DFT results

We ran DFT (r2SCAN) on AgCu₇ [Fm3̄m, #225] and found that its vibrational entropy at 50 K is 22.4 J/(mol K), its vibrational entropy at 100 K is 88.0 J/(mol K), its vibrational entropy at 200 K is 197.6 J/(mol K), its vibrational entropy at 298 K is 271.2 J/(mol K), its vibrational entropy at 600 K is 407.2 J/(mol K) and its vibrational entropy at 1000 K is 508.0 J/(mol K).